Within MACE-MPA-0 (machine-learned potential), a neutral v_Nb center in NbNi2 (I4/mmm, No. 139) (27-atom host supercell, Ni-rich regime) is found to have a formation energy of 2.43 eV.
A neutral v_B center in Zr2Co21B6 (Fm-3m, No. 225) (in the boron-rich limit) was studied in r2SCAN, where its formation energy equals 1.99 eV.
Within r2SCAN, a neutral v_Cl center (site 1 of 2) in Li2AgBiCl6 (R3, No. 146) (relative to the pure elements, supercell of 30 atoms) is found to have a formation energy of 2.98 eV.
A neutral In_i center in Li2AgInCl6 (R3, No. 146) (relative to the pure elements, supercell of 30 atoms) was studied in OFR2 (remark: doubtful: it includes the strain energy of another functional's geometry), where its formation energy equals 1.22 eV.